Computed values

Q: What does r2SCAN with spin–orbit coupling give for n-type carriers in AlNaSe2 in I4/mcm?
A: The highest power factor normalised by the relaxation time at 300 K is 1.9 ×10¹⁰ W/(m K² s), the highest power factor normalised by the relaxation time at 600 K is 6.7 ×10¹⁰ W/(m K² s) and the highest power factor normalised by the relaxation time at 900 K is 21 ×10¹⁰ W/(m K² s).